DFT results

Compound	Space group	Method	Bulk modulus [GPa]	measured
ScHfZr2P4	P2/m	r²SCAN	134	-
Y2Pt3Al5	Ibam	r²SCAN	123	-
CaMg2SbN	P4/mmm	r²SCAN	76	-
Zr3AgC	Cmcm	r²SCAN	130	-
ZnB2Se4	I-4	r2SCAN+rVV10	74	-
Sc2SiTe	R-3m	GGA-PBEsol	74	-
CuGe2P3	Cc	r²SCAN	90	CuGe2P3 (E1, F-43m): bulk modulus 86.7 GPa
pyrochlore Pr2Hf2O7	-	r²SCAN	180	-
InGa3Sb4Se4	Cm	rVV10	24	-
MgZn3Se3Te	R3m	MACE-MPA-0 (machine-learned potential)	50	-
CaMgAsBr	R-3m	r2SCAN+rVV10	30	-
Nb3W	Fm-3m	HSE06	213	-